[r²SCAN+rVV10] Ni2WSe4 [I-42m]: magnetic moment per atom = 0.00 μ_B/atom
[r²SCAN+SOC] SrMn2Sb2 [P-3m1] (remark: not the ground state): magnetic moment per atom = 1.75 μ_B/atom
[r²SCAN] Y2CoMnO6 [P21/c]: magnetic moment per atom = 0.60 μ_B/atom
[r²SCAN] Mn3IrRhSe8 [Cm], at a pressure of 2 GPa (remark: not the ground state): magnetic moment per atom = 0.85 μ_B/atom
[PBEsol+U] AgCuF6 [R-3] (remark: doubtful: a missing or small moment may come from starting with too little spin, or none): magnetic moment per atom = 0.00 μ_B/atom
[r²SCAN+rVV10] yttrium monocarbide [C2/m]: magnetic moment per atom = 0.10 μ_B/atom
[r²SCAN+U] trirutile V2WO6: magnetic moment per atom = 0.00 μ_B/atom
[r²SCAN+U] Ba2MnTeO6 [Fm-3m]: magnetic moment per atom = 0.00 μ_B/atom
[r²SCAN+rVV10] FeTiAsSe2 [Pm]: magnetic moment per atom = 0.00 μ_B/atom
[r²SCAN] CsPO3 [Cmce]: magnetic moment per atom = 0.00 μ_B/atom
[r²SCAN+rVV10] AgHfCl6 [C2/m]: magnetic moment per atom = 0.00 μ_B/atom
[r²SCAN] scandium [P63/mmc]: magnetic moment per atom = 0.00 μ_B/atom